DFT results

Formula & Space group & Theory & Remark & Magnetic moment [μB per formula unit] \\
\hline
Ti4Co3Cu & Pmmm & WC & doubtful: the result may owe much to the strain of another method's geometry & 1.55 \\
Na$_2$Ni$_3$O$_7$ & P$\bar{1}$, #2 & r2SCAN+U & - & 0.00 \\